Simulation summary

r²SCAN predicts that PrZnSbO [P4/nmm] (at 300 K) has an a-axis κph within one 100 nm crystallite of 3.4 W m-1 K-1, a κL along b in a single 100 nm grain of 3.4 W m-1 K-1 and an intragrain lattice thermal conductivity along c for a grain size of 100 nm of 1.1 W m-1 K-1.
r2SCAN+U predicts that LiAc₂FeO₆ [Fm3̄m, no. 225] has a net magnetization of 0.00 μB per atom.
HSEsol predicts that Ru₂Ni₃ [C2/m, no. 12] (remark: doubtful) has a cell volume per atom of 12.0 A^3/atom.
r²SCAN gives K₂Ru(SO₄)₂·6H₂O [P2₁/c, no. 14] an electron occupation of the 3p subshell per potassium atom of 6.0, a mean energy of the filled potassium 3p states measured from the valence band edge of -14.11 eV, an electron occupation of the 4d subshell per ruthenium atom of 6.8, a mean energy of the filled ruthenium 4d states measured from the valence band edge of -0.68 eV, an electron occupation of the 1s subshell per hydrogen atom of 0.3 and a mean energy of the filled hydrogen 1s states measured from the valence band edge of -9.91 eV.
r²SCAN predicts that Y₂MnFe₂ [Pmmn, no. 59] has a minimum Mn–Fe interatomic distance of 2.49 Å and a minimum Y–Fe interatomic distance of 3.00 Å.
MACE-MPA-0 (machine-learned potential) gives Cd₃Hg₂Se₂Te₃ [Cm, no. 8] ((001)-plane biaxial strain: +1.6%) an E_strained − E_unstrained of 3.776 meV atom⁻¹ and a mean in-plane normal stress in the tension-positive convention of 1.083 GPa.
LDA gives a neutral tellurium self-interstitial (Teᵢ) in AgMnInTe₃ [P1, no. 1] (calculated in a cell of 36 atoms) a net spin magnetic moment per cell of 0.000 μB and a largest on-site spin moment of 4.584 μB.
r2SCAN+U, at the ground state's structure predicts that YAlBr6 [P-1] has an estimated EC − E_5d(Ce³⁺) of 0.71 eV.